Calculated properties

formula, space group, theory, result
rhombohedral Nb4Mn3Be6, R-3m, r2SCAN, magnetic moment 0.00 μB/atom
hexagonal Y4GaN3, P63/mmc, r2SCAN, width of the hyperbolic energy window 0.55 eV; C*ab 7; CIELAB L* 61; color coordinate a* 7; b* component in CIE L*a*b* color space 3; lowest of the three principal plasma energies 0.90 eV